{"compound": "Y3Mg3Pd2Zn", "space_group": "P-62m", "method": "DFT-r2SCAN", "field gradient Vzz (Y) [×10²¹ V/m²]": 3.98, "field gradient's asymmetry (Y)": 0.67, "field gradient Vzz (Mg) [×10²¹ V/m²]": 0.37, "field gradient's asymmetry (Mg)": 0.11, "quadrupole coupling size (Mg) [MHz]": 1.77, "highest NQR line (Mg) [MHz]": 0.530}
{"compound": "aluminum replacing silicon at the interface between NiSi(212) and Si(001)", "system": "1.69 x 10^14 cm^-2", "method": "DFT-r2SCAN", "remark": "a nearly equal site gives another shift; the contact is strongly strained; an idealized interface; this method failed its lab check", "segregation energy (from the interior of Si) [eV]": -1.53, "segregation energy (from the interior of NiSi) [eV]": -0.26, "partition energy (inside NiSi less inside Si) [eV]": -1.26}
{"compound": "AgIn4", "space_group": "C2/m", "method": "DFT-PBEsol", "volume [Å³ per atom]": 23}
{"compound": "Sc3Rh3Ga8", "space_group": "Immm", "method": "DFT-r2SCAN", "reflectance (450 nm) [%]": 53, "reflectance (550 nm) [%]": 52, "reflectance (633 nm) [%]": 52, "reflectance (650 nm) [%]": 52}